Calculated properties

formula	method	remark	harmonic specific heat at 500 K [J g⁻¹ K⁻¹]	harmonic specific heat at 600 K [J g⁻¹ K⁻¹]
amorphous Co–Si–B alloy (65 at.% Co, 10 at.% Si and 25 at.% B)	r2SCAN	a learned potential made the glass	0.529	0.540
a-Si-B-O-N (cation ratio Si:B = 95:5, N/(N+O) = 0.59)	r2SCAN+rVV10	a learned potential made the glass	0.969	1.04